First-principles data

Task: estimate the r2SCAN with HSE06 band edges result for C on O's site in Ag10Si4O13 (space group P-1) (site 2i at 0.18 0.12 0.22, in equilibrium with the phases into which the crystal would decompose).
Answer: formation energy with Fermi level at valence band top (charge -2) 12.50 eV

Task: estimate the r2SCAN with HSE06 band edges result for substitutional fluorine on the oxygen site (FO) in Ba1 Hf1 O9 Si3 (space group P-6c2, hexagonal) (Wyckoff position 12l (0.09, 0.41, 0.12), growth limit with the lowest defect formation energy).
Answer: formation energy with Fermi level at valence band top (charge +1) -3.05 eV and formation energy with Fermi level at valence band top (charge -1) 7.32 eV

Q: What does r2SCAN with HSE06 band edges give for substitutional lithium on the magnesium site (LiMg) in Ga2 Mg1 O4 (space group P4$_{1}$22, tetragonal) (at the defect's most favorable μ limit)?
A: The formation energy with Fermi level at valence band top (charge 0) is 1.78 eV and the formation energy with Fermi level at valence band top (charge -1) is 3.31 eV.

Task: estimate the r2SCAN with HSE06 band edges result for Al vacancy in AgAlO2 (space group Pna21) (in equilibrium with the phases into which the crystal would decompose).
Answer: formation energy with Fermi level at valence band top (charge -2) 7.09 eV and formation energy with Fermi level at valence band top (charge -3) 9.75 eV

Q: What does r2SCAN with HSE06 band edges give for substitutional carbon on the oxygen site (CO) in triclinic Mg$_{2}$B$_{2}$O$_{5}$ (Wyckoff 2i, x = 0.06, y = 0.86, z = 0.3, growth conditions giving the defect its lowest formation energy) (remark: further charges may be stable)?
A: The formation energy with Fermi level at valence band top (charge -2) is 12.44 eV.

Q: What does r2SCAN+rVV10 with HSE06 band edges give for Ag on Hg's site in CsLiHgTe2 (space group I-4m2) (in the growth that favours it most) (remark: further charges may be stable)?
A: The formation energy with Fermi level at valence band top (charge +1) is 0.62 eV, the formation energy with Fermi level at valence band top (charge 0) is 0.46 eV and the formation energy with Fermi level at valence band top (charge -1) is 0.72 eV.

Q: What does r2SCAN with HSE06 band edges give for a vacancy on the oxygen sublattice (VO) in Ba2 Ga1 Nb1 O6 (space group Fm-3m, cubic) (at the defect's most favorable μ limit)?
A: The formation energy with Fermi level at valence band top (charge +2) is -4.56 eV, the formation energy with Fermi level at valence band top (charge +1) is -1.28 eV, the formation energy with Fermi level at valence band top (charge 0) is 2.17 eV, the formation energy with Fermi level at valence band top (charge -1) is 6.30 eV and the formation energy with Fermi level at valence band top (charge -2) is 10.74 eV.

Q: What does r2SCAN with HSE06 band edges give for Li on Zn's site in MgZn2Se3 (space group Cc) (site 4a at 0.0 0.25 0.5, in the growth that favours it most) (remark: further charges may be stable)?
A: The formation energy with Fermi level at valence band top (charge 0) is 1.04 eV and the formation energy with Fermi level at valence band top (charge -1) is 1.47 eV.

Task: estimate the r2SCAN with HSE06 band edges result for a rubidium-on-barium antisite defect (RbBa) in Ba1 O9 Rb1 Sc1 Si3 (space group P2$_{1}$/c, monoclinic) (at the defect's most favorable μ limit) (remark: further charges may be stable).
Answer: formation energy with Fermi level at valence band top (charge 0) 0.78 eV and formation energy with Fermi level at valence band top (charge -1) 2.31 eV

Q: What does r2SCAN+rVV10 with HSE06 band edges give for a vacancy on the silver sublattice (VAg) in Ag2 Cd1 Se2 Si1 Te2 (space group C2, monoclinic) (at the defect's most favorable μ limit)?
A: The formation energy with Fermi level at valence band top (charge 0) is 0.57 eV and the formation energy with Fermi level at valence band top (charge -1) is 0.64 eV.

Task: estimate the r2SCAN with HSE06 band edges result for hydrogen in an interstitial position (H$_{\mathrm{i}}$) in Al1 In1 N2 (space group I-42d, tetragonal) (at the defect's most favorable μ limit).
Answer: formation energy with Fermi level at valence band top (charge +1) -0.51 eV, formation energy with Fermi level at valence band top (charge 0) 2.00 eV and formation energy with Fermi level at valence band top (charge -1) 5.22 eV

Q: What does r2SCAN+rVV10 with HSE06 band edges give for a vacancy on the phosphorus sublattice (VP) in H1 Li1 O3 P1 Tl1 (space group C2, monoclinic) (chemical potentials set by the host's decomposition products)?
A: The formation energy with Fermi level at valence band top (charge +1) is 6.83 eV, the formation energy with Fermi level at valence band top (charge 0) is 7.70 eV, the formation energy with Fermi level at valence band top (charge -1) is 9.77 eV, the formation energy with Fermi level at valence band top (charge -2) is 12.38 eV and the formation energy with Fermi level at valence band top (charge -3) is 15.79 eV.

Task: estimate the r2SCAN with HSE06 band edges result for a vacancy on the aluminum sublattice (VAl) in Al2 S3 (space group I4$_{1}$/amd, tetragonal) (lattice site 8e (0, 0.25, 0.2), growth environment where the defect forms most readily) (remark: further charges may be stable).
Answer: formation energy with Fermi level at valence band top (charge +3) 1.14 eV, formation energy with Fermi level at valence band top (charge +1) 1.54 eV, formation energy with Fermi level at valence band top (charge 0) 2.85 eV, formation energy with Fermi level at valence band top (charge -2) 3.92 eV and formation energy with Fermi level at valence band top (charge -3) 4.99 eV

Q: What does r2SCAN+rVV10 with HSE06 band edges give for a vacancy on the phosphorus sublattice (VP) in P2 S6 Te1 (space group R3, rhombohedral) (Wyck. 3a, frac. coords. 0 0 0, most defect-favoring growth limit)?
A: The formation energy with Fermi level at valence band top (charge +3) is 0.23 eV, the formation energy with Fermi level at valence band top (charge +1) is 0.24 eV and the formation energy with Fermi level at valence band top (charge -3) is 4.07 eV.

Task: estimate the r2SCAN with HSE06 band edges result for a strontium self-interstitial (Sr$_{\mathrm{i}}$) in O8 Sr2 Zr3 (space group C2/m, monoclinic) (at the defect's most favorable μ limit) (remark: further charges may be stable).
Answer: formation energy with Fermi level at valence band top (charge +2) -6.16 eV and formation energy with Fermi level at valence band top (charge +1) -1.65 eV

Task: estimate the r2SCAN with HSE06 band edges result for substitutional chlorine on the oxygen site (ClO) in In1 O6 Y3 (space group R-3, rhombohedral) (Wyckoff site 18f, x = 0.03, y = 0.21, z = 0.4, optimal growth conditions for forming this defect).
Answer: formation energy with Fermi level at valence band top (charge +1) -1.47 eV and formation energy with Fermi level at valence band top (charge -1) 7.29 eV

Q: What does r2SCAN with HSE06 band edges give for substitutional nitrogen on the oxygen site (N$_{\mathrm{O}}$) in In1 O4 V1 (space group Cmcm, orthorhombic) (8g site at (0.24, 0.98, 0.25), under growth conditions most favorable to the defect)?
A: The formation energy with Fermi level at valence band top (charge +1) is 2.62 eV, the formation energy with Fermi level at valence band top (charge 0) is 3.48 eV and the formation energy with Fermi level at valence band top (charge -1) is 5.78 eV.

Task: estimate the r2SCAN with HSE06 band edges result for an aluminum-on-nitrogen antisite defect (AlN) in Al3 N4 Sc1 (space group Cm, monoclinic) (Wyck. 2a, frac. coords. 0.3 0 0.29, most defect-favoring growth limit).
Answer: formation energy with Fermi level at valence band top (charge -2) 13.47 eV

Q: What does r2SCAN with HSE06 band edges give for Ge vacancy in CaGeO3 (space group I41/a) (site 4b at 0 0.25 0.62, in the growth that favours it most)?
A: The formation energy with Fermi level at valence band top (charge +2) is 2.38 eV, the formation energy with Fermi level at valence band top (charge +1) is 3.82 eV, the formation energy with Fermi level at valence band top (charge 0) is 5.49 eV, the formation energy with Fermi level at valence band top (charge -1) is 7.70 eV, the formation energy with Fermi level at valence band top (charge -3) is 12.11 eV and the formation energy with Fermi level at valence band top (charge -4) is 15.26 eV.

Task: estimate the r2SCAN with HSE06 band edges result for Al vacancy in kyanite (Al2SiO5) (space group P-1) (site 2i at 0.04 0.32 0.3, in the growth that favours it most) (remark: further charges may be stable).
Answer: formation energy with Fermi level at valence band top (charge -2) 9.61 eV and formation energy with Fermi level at valence band top (charge -3) 13.36 eV

Task: estimate the r2SCAN with HSE06 band edges result for F on S's site in Zn5Se4S (space group R3m) (in the growth that favours it most).
Answer: formation energy with Fermi level at valence band top (charge +1) -0.34 eV and formation energy with Fermi level at valence band top (charge -1) 3.51 eV

Q: What does r2SCAN with HSE06 band edges give for O vacancy in Na3AgO2 (space group Ibam) (in the growth that favours it most) (remark: further charges may be stable)?
A: The formation energy with Fermi level at valence band top (charge +2) is 1.49 eV, the formation energy with Fermi level at valence band top (charge +1) is 1.39 eV and the formation energy with Fermi level at valence band top (charge 0) is 2.23 eV.

Q: What does r2SCAN+rVV10 with HSE06 band edges give for substitutional fluorine on the selenium site (FSe) in Se8 Sn3 Te1 (space group R-3m, rhombohedral) (Wyckoff position 18h (0.16, 0.84, 0.08), at the chemical potential limit most favourable to the defect)?
A: The formation energy with Fermi level at valence band top (charge +1) is 0.14 eV and the formation energy with Fermi level at valence band top (charge 0) is 0.43 eV.

Q: What does r2SCAN with HSE06 band edges give for a vacancy on the magnesium sublattice (VMg) in Ba1 Mg3 N4 Ti1 (space group Cm, monoclinic) (Wyck. 2a, frac. coords. 0.37 0 0.19, most defect-favoring growth limit) (remark: further charges may be stable)?
A: The formation energy with Fermi level at valence band top (charge +4) is 1.36 eV, the formation energy with Fermi level at valence band top (charge +3) is 2.28 eV, the formation energy with Fermi level at valence band top (charge +1) is 4.41 eV and the formation energy with Fermi level at valence band top (charge -1) is 5.54 eV.

Task: estimate the r2SCAN with HSE06 band edges result for substitutional cobalt on the zirconium site (CoZr) in polar orthorhombic ZrO$_{2}$ (at the defect's most favorable μ limit).
Answer: formation energy with Fermi level at valence band top (charge -3) 11.34 eV

Q: What does r2SCAN with HSE06 band edges give for a nitrogen self-interstitial (N$_{\mathrm{i}}$) in Al7 In1 N8 (space group Cm, monoclinic) (chemical potentials set by the host's decomposition products)?
A: The formation energy with Fermi level at valence band top (charge +2) is 1.26 eV, the formation energy with Fermi level at valence band top (charge 0) is 4.11 eV, the formation energy with Fermi level at valence band top (charge -1) is 6.70 eV, the formation energy with Fermi level at valence band top (charge -2) is 11.91 eV and the formation energy with Fermi level at valence band top (charge -3) is 16.49 eV.

Task: estimate the r2SCAN with HSE06 band edges result for a potassium self-interstitial (K$_{\mathrm{i}}$) in Br1 H1 K2 O1 (space group P2$_{1}$/m, monoclinic) (at the defect's most favorable μ limit).
Answer: formation energy with Fermi level at valence band top (charge +1) -2.61 eV and formation energy with Fermi level at valence band top (charge 0) 2.38 eV

Task: estimate the r2SCAN with HSE06 band edges result for substitutional nitrogen on the sulfur site (NS) in Ag2 S4 Sn1 Zn1 (space group I-4, tetragonal) (at the defect's most favorable μ limit).
Answer: formation energy with Fermi level at valence band top (charge +1) 4.37 eV, formation energy with Fermi level at valence band top (charge 0) 3.50 eV and formation energy with Fermi level at valence band top (charge -1) 4.21 eV

Task: estimate the r2SCAN with HSE06 band edges result for substitutional thulium on the indium site (TmIn) in As1 In1 Li4 O6 (space group C2, monoclinic) (at the defect's most favorable μ limit) (remark: further charges may be stable).
Answer: formation energy with Fermi level at valence band top (charge 0) 0.45 eV

Q: What does r2SCAN with HSE06 band edges give for a sulfur self-interstitial (S$_{\mathrm{i}}$) in Cd2 S3 Zn1 (space group Imm2, orthorhombic) (at the defect's most favorable μ limit)?
A: The formation energy with Fermi level at valence band top (charge +2) is 0.88 eV, the formation energy with Fermi level at valence band top (charge +1) is 1.07 eV, the formation energy with Fermi level at valence band top (charge 0) is 1.55 eV, the formation energy with Fermi level at valence band top (charge -1) is 4.53 eV and the formation energy with Fermi level at valence band top (charge -2) is 7.23 eV.

Task: estimate the r2SCAN+rVV10 with HSE06 band edges result for Nb vacancy in Nb2SiTe4 (space group P21/c) (site 4e at 0.35 0.71 0.25, in the growth that favours it most).
Answer: formation energy with Fermi level at valence band top (charge 0) 1.40 eV, formation energy with Fermi level at valence band top (charge -1) 1.44 eV, formation energy with Fermi level at valence band top (charge -2) 1.93 eV and formation energy with Fermi level at valence band top (charge -3) 2.38 eV

Task: estimate the r2SCAN with HSE06 band edges result for substitutional europium on the zinc site (EuZn) in Ga1 N4 P1 Zn2 (space group I-4, tetragonal) (2c position, (x, y, z) = (0, 0.5, 0.25), μ$_{i}$ fixed by equilibrium with the crystal's decomposition products).
Answer: formation energy with Fermi level at valence band top (charge +2) 1.61 eV, formation energy with Fermi level at valence band top (charge +1) 0.98 eV and formation energy with Fermi level at valence band top (charge 0) 2.87 eV